crystal	symmetry	case	functional	result
Ruddlesden-Popper Ba3Zr2S7	P42/mnm, no. 136	-	DFT-PBEsol	heat of formation -1.95 eV/atom
CaLaAsSe	R3m	at 300 K	r²SCAN+rVV10	frequency at 50% cumulative lattice thermal conductivity for 100 nm grains 75 cm-1; frequency at 90% cumulative lattice thermal conductivity for 100 nm grains 145 cm-1